DFT results

compound  space group  theory  remark  result
CNaNpO₅  Pmn2₁, #31  r²SCAN  -  cell volume V 227.4 Å³; number of atoms in the cell 16; volume per atom 14.21 Å³
SnCdSeTe  R3m  PET-MAD-S 1.6 (machine-learned potential)  -  volume of the unit cell (hexagonal axes) 334.0 Å³; number of formula units Z 3; volume per atom 27.83 Å³
lanthanum iron nitride LaFeN₂  P3₁21, #152  PBEsol  -  unit cell volume 163.4 Å³; number of formula units Z 3
TaNbCN  Pm  LDA  -  cell volume (Z = 2) 104.9 Å³
AgAs2O6  C2/c  r²SCAN  -  cell volume V 397.8 Å³; number of formula units Z 4
KCu2AsO4  I222  rMS-RPBEl  doubtful: it relaxed to a cell whose proportions differ from the given one's by over 8%  unit cell volume 267.3 Å³; number of formula units Z 2
rock-salt CsCl  Fm-3m  PET-OMAD-S (machine-learned potential)  -  unit cell volume (Z = 4) 326.9 Å³
barium vanadium oxide Ba₂V₃O₉  P2₁, #4  r²SCAN+rVV10  -  unit cell volume (Z = 2) 406.3 Å³
cobalt copper gallium arsenide CoCuGaAs  Pmn2₁, #31  PBE  -  unit cell volume (Z = 2) 114.0 Å³
PtSnSb2  Immm  r²SCAN+rVV10  -  conventional cell volume (Z = 8) 830.4 Å³; volume per atom 25.95 Å³
BiCa₂NZn  P4/mmm, #123  PET-OMAD-S (machine-learned potential)  -  unit-cell volume 99.62 Å³; number of formula units Z 1
potassium disulfide  P6̄2m, #189  HSEsol  -  unit cell volume (Z = 3) 354.8 Å³
NaCuO  I4/mmm  MACE-MPA-0 (machine-learned potential)  -  volume of the unit cell (Z = 8) 378.2 Å³
YZrCo₂ intermetallic  P4/mmm, #123  PBEsol  -  volume of the conventional unit cell (Z = 1) 66.94 Å³; volume per atom 16.74 Å³
Ni3Ti-type Pd₃Zr  -  r²SCAN+rVV10  -  volume of the conventional unit cell (Z = 4) 253.0 Å³
magnesium zinc oxide MgZn₂O₃  P3m1, #156  BEEF-vdW  -  volume of the conventional unit cell (Z = 1) 74.86 Å³